DFT results

Formula & Symmetry & Method & Hull distance [meV atom⁻¹] & Cohesive energy (E_coh) [eV per atom] & Density of states at the Fermi level [per eV per atom] & Bare electronic specific heat coefficient γ [mJ/(mol K²)] & Calculated density [g/cc] & ΔHf (incl. SOC) [eV per atom] \\
\hline
ThMnRbSe₃ & No. 63 & r2SCAN+rVV10 & 62 & 4.66 & 0.25 & 3.48 & 5.76 & -1.530 \\